DFT results

| formula | space group | case | functional | remark | result |
|---|---|---|---|---|---|
| GaAlN<sub>2</sub> | Pmc2<sub>1</sub> | V<sub>Ga</sub> | r2SCAN with HSE06 band edges | - | unpaired electron count at charge -2 1; unpaired electron count at charge -3 0.00 |
| Na<sub>2</sub>Ge<sub>2</sub>Se<sub>5</sub> | Pna2<sub>1</sub> | - | r2SCAN+rVV10 shifted to the HSE06 gap | - | theoretical offset of the absorption onset above the band gap 0.05 eV; direct absorption onset at α = 10 μm⁻¹ 2.89 eV; direct absorption coefficient at 589 nm 0.00 per μm; theoretical maximum power conversion efficiency of a 0.5 μm thick solar cell from direct absorption 12.7 % |
| MgPt<sub>3</sub>(SO<sub>4</sub>)<sub>6</sub> | R3 | - | r2SCAN and HSE06 | - | highest polar longitudinal optical phonon frequency 1316 cm-1 |
| BeGaAlSe<sub>4</sub> | I-4 | at a temperature of 600 K | DFT-r2SCAN | - | median mean free path of heat-carrying phonons 58 nm; median v<sub>g</sub> (heat carriers) 2.6 km/s; median τ<sub>ph</sub> (heat carriers) 22 ps |
| Zr<sub>4</sub>AuIn<sub>3</sub> | P4/mmm | - | DFT-r2SCAN | - | density of states N(E) averaged over approximately E<sub>F</sub> ± 0.4 eV 0.623 states/eV per atom |
| VPt2S2Se4 | P-3m1 | spins alternating (10-10) planes | r2SCAN+D3(BJ) | - | V/N 19.9 Å3/atom |
| CaCe<sub>2</sub>Se<sub>2</sub>F<sub>4</sub> | I4/mmm | - | DFT-r2SCAN | - | occupation n_5d per Ce atom 1.3; cerium 5d band centre (filled states only, valence band top at zero) -3.90 eV; occupation n_4f per Ce atom 1.2; cerium 4f band centre (filled states only, valence band top at zero) -0.38 eV; occupation n_4p per Se atom 4.6; selenium 4p band centre (filled states only, valence band top at zero) -2.68 eV |
| ScZr4N | C2/c | (110) surface | DFT-r2SCAN | - | WF 3.04 eV |
| Hf<sub>4</sub>ZrS<sub>10</sub> | C2/m | - | DFT (LDA) | - | theoretical electronic band gap 0.81 eV |
| FeNiP | P-62m | P 2p core level, reference: CoP, in space group 62 | DFT-r2SCAN | - | binding energy E<sub>B</sub> (E<sub>F</sub> = 0) 129.52 eV; chemical shift of the core level 0.02 eV; initial-state component of the XPS chemical shift -0.14 eV; final-state relaxation component of ΔBE 0.16 eV |
| NiAlCr<sub>4</sub>S<sub>8</sub> | F-43m | - | DFT-r2SCAN | - | V<sub>zz</sub>(Ni) -15.7 ×10²¹ V/m²; η of the EFG at Ni 0.00; magnitude of C<sub>Q</sub>(Ni) 61.5 MHz; frequency of the uppermost Ni NQR line 30.7 MHz; V<sub>zz</sub>(Al) 0.40 ×10²¹ V/m²; η of the EFG at Al 0.00 |
| BiIn<sub>2</sub>TaO<sub>8</sub> | Cmmm | at a temperature of 300 K | DFT-r2SCAN | - | third-order anharmonic force in classically sampled thermal configurations as a percent of the harmonic force 15; Γ<sub>4ph</sub> as a percentage of Γ<sub>total</sub> for heat-carrying phonons 12; coherences' conductivity κ<sub>C</sub> as a percentage of total lattice thermal conductivity 4 |
| MgCd<sub>3</sub>S<sub>4</sub> | P-43m | Al<sub>Mg</sub>, in the growth regime where the defect forms most readily | r2SCAN+rVV10 with HSE06 band edges | - | E<sub>form</sub> at the VBM (q = +1) -2.11 eV; E<sub>form</sub> at the VBM (q = 0) 0.55 eV |
| Ba<sub>6</sub>As<sub>3</sub>O | Cmc2<sub>1</sub> | - | r2SCAN+rVV10 | may be too low, without LO-TO splitting | upper limit of the phonon spectrum 313 cm-1 |
| Fe2TiGe | P4/mmm | - | DFT-r2SCAN | - | unscreened intraband plasma energy 4.31 eV; lowest principal unscreened plasma frequency 3.93 eV; lowest plasmon energy ħω_pl 18.35 eV; solar energy absorption of an opaque layer 42 %; visible transmittance T<sub>vis</sub> at a film thickness of 10 nm 24 %; energy width ΔE of the hyperbolic window 0.00 eV |
| Ta<sub>3</sub>Mo<sub>2</sub>Cr | Cmmm | - | DFT-r2SCAN | - | V/N 16.2 Å3/atom |